First-principles data

[r2SCAN+U+rVV10] molybdenum(III) bromide (P63/mcm), T = 300 K: median speed (heat carriers along the best direction) = 2.8 km/s, median lifetime (heat carriers along the best direction) = 11 ps
[r2SCAN meta-GGA] MgZrN2 (Pnma), T = 600 K: median speed (heat carriers along the best direction) = 3.9 km/s, median lifetime (heat carriers along the best direction) = 9.3 ps
[r2SCAN+rVV10] tritin tetraoxide (P21/c), T = 300 K: median speed (heat carriers along the best direction) = 1.9 km/s, median lifetime (heat carriers along the best direction) = 30 ps
[r2SCAN meta-GGA] strontium metasilicate (Pna21), T = 600 K: median speed (heat carriers along the worst direction) = 2.1 km/s, median lifetime (heat carriers along the worst direction) = 3.6 ps
[r2SCAN meta-GGA] Sr2Cu(BO3)2 (C2/m), T = 300 K: median speed (heat carriers along the best direction) = 2.6 km/s, median lifetime (heat carriers along the best direction) = 2.0 ps
[r2SCAN+rVV10] Sr5As2OSe (Cmc21), T = 300 K: median speed (heat carriers along the best direction) = 1.6 km/s, median lifetime (heat carriers along the best direction) = 4.7 ps
[r2SCAN+U] PbNi(SeO3)2 (Cmc21), at 300 K: median speed (heat carriers along the worst direction) = 1.4 km/s, median lifetime (heat carriers along the worst direction) = 7.0 ps
[r2SCAN meta-GGA] Cu2HfTe2Se (C2/m), T = 600 K: median speed (heat carriers along the best direction) = 1.4 km/s, median lifetime (heat carriers along the best direction) = 9.5 ps